Computed values

According to r2SCAN, ZrGaSi₂ (Pmma) has an energy relative to the most stable decomposition products of 35 meV/atom and a density of states at the Fermi level of 0.24 per eV per atom. At the r²SCAN+rVV10 level, Ba₃Au₂Bi₂ (C2/m) shows a 5p orbital population per Ba atom (occupied states) of 6.0, an occupied Ba 5p band center relative to the Fermi level of -14.03 eV, a 5d orbital population per Au atom (occupied states) of 9.8, an occupied Au 5d band center relative to the Fermi level of -4.31 eV, a 6s orbital population per Bi atom (occupied states) of 1.9 and an occupied Bi 6s band center relative to the Fermi level of -10.60 eV. At the r2SCAN level, LaAu2Zn (Pnma) shows an electric field gradient Vzz at La of -7.26 ×10²¹ V/m², an electric field gradient asymmetry η at the lanthanum nucleus of 0.93, an absolute value of the nuclear quadrupole coupling constant of lanthanum of 36.2 MHz, a La NQR frequency ν_NQR (highest line) of 7.03 MHz, an electric field gradient Vzz at Zn of 3.16 ×10²¹ V/m² and an electric field gradient asymmetry η at the zinc nucleus of 0.39. According to r2SCAN, MoCoNi2 (Cmcm) has a 11 component of the elastic stiffness tensor in Voigt notation of 381 GPa, a 12 component of the elastic stiffness tensor in Voigt notation of 141 GPa, a 13 component of the elastic stiffness tensor in Voigt notation of 137 GPa, a 22 component of the elastic stiffness tensor in Voigt notation of 372 GPa, a 23 component of the elastic stiffness tensor in Voigt notation of 171 GPa and a 33 component of the elastic stiffness tensor in Voigt notation of 434 GPa. At the PET-OMAD-S (machine-learned potential) level, Li₃NbO₄ (P2/c) shows a lowest zone-centre optic mode frequency (negative when imaginary) of 105.6 cm-1. According to r²SCAN+rVV10, Cs₂TiSeS₂ (Cmcm) has an electric field gradient Vzz at Cs of -5.80 ×10²¹ V/m², an electric field gradient asymmetry η at the cesium nucleus of 0.96, an absolute value of the nuclear quadrupole coupling constant of cesium of 0.481 MHz, a Cs NQR frequency ν_NQR (highest line) of 0.093 MHz, an electric field gradient Vzz at Ti of 2.46 ×10²¹ V/m² and an electric field gradient asymmetry η at the titanium nucleus of 0.52. According to r2SCAN, Y₂MgGa (P4/mmm) has a reflectivity at 450 nm of 54 %, a reflectivity at 550 nm of 54 %, a reflectivity at 633 nm of 60 % and a reflectivity at 650 nm of 60 %. According to r2SCAN, an OsRh/a-Al₂O₃ stack (remark: a learned potential made the glass; this method failed a lab check: effective work function on HfO₂) has an EWF of 4.62 eV. According to r²SCAN + SOC, p-type conduction in CdIn₄As₄Se (R3m) (remark: The undoped crystal's own electrons and holes change the coefficient by 10 μV/K or more up to 10¹⁸ per cm³ at 300 K, up to 10¹⁹ at 600 K and up to 10²⁰ at 900 K, and the second set's often at heavier doping and lower temperature too. Those values, of which some even have their sign reversed, hang on the gap, and on giving electrons and holes the same relaxation time. r2SCAN usually makes a gap too narrow. HSE06 gives these bands a gap of 0.35 eV) has an absolute Seebeck coefficient S(T = 300 K) at doping level N = 1e+18 cm⁻³ of 144 μV K⁻¹, an absolute Seebeck coefficient S(T = 300 K) at doping level N = 1e+20 cm⁻³ of 70 μV K⁻¹ and an absolute Seebeck coefficient S(T = 300 K) at doping level N = 1e+21 cm⁻³ of 39 μV K⁻¹. According to r2SCAN, ErCu₂Si₂ (I4/mmm) has a reflectivity at 450 nm of 47 %, a reflectivity at 550 nm of 46 %, a reflectivity at 633 nm of 54 % and a reflectivity at 650 nm of 54 %. At the r2SCAN level, PdPt₄S₅ (P4₂/m) shows a theoretical density of 9.29 g/cm³, an energy relative to the most stable decomposition products of 0 meV/atom and a crystal binding energy relative to isolated atoms of 4.69 eV per atom. According to r²SCAN+rVV10 with HSE06 band edges, P63/mmc MoTe2(0001) on P63/m Ba4Ta2O9(0001) has a valence band discontinuity ΔEv (positive if higher in the film) of -0.138 eV and a conduction band discontinuity ΔEc (positive if higher in the film) of -4.53 eV. At the r²SCAN+rVV10 shifted to the HSE06 gap level, Cs₂EuBr₂Cl₂ (I4/mmm) shows a real part of the refractive index at 589 nm with the electric field perpendicular to c of 1.67 and a real part of the refractive index for E ∥ c at 589 nm of 1.66. According to r2SCAN, Rh₂Se₃ (R3̄c) has a ⟨V_Bader⟩(Rh) of 15.7 Å^3 and a ⟨V_Bader⟩(Se) of 21.2 Å^3. At the r2SCAN level, Mg₂GaSbN₄ (Pc) (temperature: 300, grain: 20) shows a phonon thermal conductivity along the c axis at room temperature from r2SCAN Boltzmann transport calculations of 52.85 W/m·K. According to r²SCAN+rVV10, KAgZrSe₃ (Cmcm) has an energy above the convex hull of 39 meV/atom, a crystal binding energy relative to isolated atoms of 4.26 eV per atom and a theoretical density of 5.27 g/cm³.